Computed values

r²SCAN predicts that NiCo₂MnTe₆ (R3) has a magnetic moment at the Ni site of 0.40 μB and a magnetic moment at the Mn site of 3.79 μB.
r²SCAN gives Sc₄CoAg (F-43m) a magnetic moment at the Co site of -0.11 μB.
r2SCAN+rVV10 gives C₁₆H₁₀CuF₆N₂O₂ (P-1) a magnetic moment at the Cu site of 0.64 μB.
r²SCAN predicts that HgPtAsO₆ (P-31c) has a magnetic moment at the Hg site of 0.04 μB, a magnetic moment at the Pt site of 0.25 μB and a magnetic moment at the O site of 0.10 μB.
r2SCAN+U gives Rb₂PuO₃ (C2/m) a magnetic moment at the Pu site of 3.62 μB.
r²SCAN gives Ba5Ga2Sb (I4/mcm) a magnetic moment at the Ga site of 0.07 μB.
r²SCAN gives CrFeAl₁₂ (Amm2) a magnetic moment at the Cr site of 1.12 μB and a magnetic moment at the Fe site of -0.70 μB.
r2SCAN+U gives NiTaO₄ (P2/c) a magnetic moment at the Ni site of 1.07 μB.